Formula & Symmetry & Functional & Modulus of rigidity (G) [GPa] & Elastic modulus [GPa] & Poisson ratio & Crystal density [g/cm3] & K [GPa] & Universal anisotropy \\
\hline
Mn2ScO4 & #74 & r2SCAN+U & 46.1 & 125 & 0.36 & 4.41 & 145 & 2.7 \\
Y2WMnSi2C & #8 & r²SCAN & 73.8 & 184 & 0.25 & 6.79 & 120 & 0.73 \\
Sr2CrPt4Ge3 & #115 & r²SCAN & 22.3 & 62.7 & 0.40 & 10.4 & 108 & 11 \\
CaCo2(P2O7)2 & #1 & r2SCAN+U & 47.6 & 120 & 0.26 & 3.38 & 79.8 & 0.71 \\